Calculated properties

With r²SCAN, we obtain for LiAgZnSiSe$_{3}$Te (P1) a conventional cell volume of 197.4 Å³ and a number of atoms in the cell of 8. With PBEsol, we obtain for WO3 (Pm-3m) a conventional cell volume of 55.21 Å³ and a number of formula units Z of 1. Calculations on C15 LaRu$_{2}$ with r²SCAN yield a conventional cell volume of 452.9 Å³ and a number of atoms in the cell of 24. Calculations on Si3GeS4Se4 (P1) with HSE06+D3(BJ) yield a conventional cell volume of 287.8 Å³ and a number of formula units Z of 1.